Computed values

At the r2SCAN+rVV10 level, LaIn4SnS8 (space group R3m) shows an occupation n_5s per Sn atom of 1.8, a DOS-weighted average of E − EF over occupied Sn 5s states of -6.11 eV, an occupation n_5p per Sn atom of 1.7, an occupation n_3p per S atom of 4.6 and a DOS-weighted average of E − EF over occupied S 3p states of -3.68 eV.
When SiC (3C, F-43m) is measured, the defect level above the valence band is 1.7 eV (for V, donor, optical photoionization threshold, p-type, photo-EPR) and the defect level below the conduction band is 0.66 eV (for V, 300 K, donor). When SiC (4H, P63mc) is measured, the defect level below the conduction band is 0.8 eV (for V, acceptor, Hall effect). When SiC (6H, P63mc) is measured, the defect level above the valence band is 2.4 eV (for V, acceptor). According to HSE06 hybrid DFT, V on Si's site in 3C-SiC (space group F-43m) (remark: further charges may be stable) has a (+1/0) CTL above the VBM of 1.16 eV, a donor ionization energy (+1/0) of 1.07 eV, an acceptor ionization energy (0/-1) of 2.12 eV and a (0/-1) CTL below the CBM of 0.11 eV.
At the r2SCAN meta-GGA level, Zr3RhIrAuZn3 (space group P-6) shows an ε1 at 633 nm of 5.6 and an ε2 at 633 nm of 25.
At the r2SCAN+rVV10 level, C7H6MnN4O2 (space group P21/c) shows an EFG tensor eigenvalue Vzz for Mn of 2.93 ×10²¹ V/m², a Mn quadrupolar asymmetry parameter ηQ of 0.66, a Mn quadrupolar coupling constant CQ (absolute value) of 23.4 MHz and a highest nuclear quadrupole resonance frequency of manganese of 6.55 MHz.